Formula  Space group  Case  Theory  Result
SrThF₄  I4/mcm, No. 140  -  r2SCAN  mass density 6.47 g/cm^3; cohesive energy (E_coh) 5.62 eV per atom; electronic density of states at the Fermi level N(EF) 0.071 per eV per atom
InGaSSe  -  ultrathin sheet, two layers, turned 180°, Se over Ga  PBE+D3(BJ)  binding energy per unit area between the two layers 0.291 J/m^2
Mg₃Ag₁₂Cd₃Al₂  R3, No. 146  -  r2SCAN  imaginary part of the interband dielectric function averaged over 800–2500 nm 63.7; volume-normalized absorption cross-section of a small spherical particle in water, averaged over λ = 700–1350 nm 2.8 μm² per μm³; volume-normalized absorption cross-section of a small spherical particle in water, averaged over λ = 400–700 nm 12.3 μm² per μm³
TiNbO₄  C2/m, No. 12  -  r²SCAN+D4  mass density 5.14 g/cm^3; decomposition energy ΔEd (compound minus competing phases) 18 meV/atom
NiAl₅  P4/mmm, No. 123  -  SevenNet-l3i5 (machine-learned potential)  lowest optical-branch frequency at the BZ center (negative for an imaginary mode) 62.87 1/cm
TiN/HfO₂ (2.8 nm)/SiO₂ (0.4 nm) stack with 1 Sc in the cap plane, 3 N in the O plane and 4 Re in the contact plane  -  -  PBEsol rigid separation  work of separation (WoS) 7.40 J/m^2
CsBS₂  I4/mcm, No. 140  -  r²SCAN+rVV10  enthalpy of formation -0.97 eV per atom
AuCuSn₂ (101̄0) surface  P3̄m1, No. 164  3.7 Å film  PBEsol  average nearest-neighbor distance ⟨dNN⟩ 2.611 Å; slab thickness between the outermost nuclei 1.883 Å; closest atom–atom distance 2.609 Å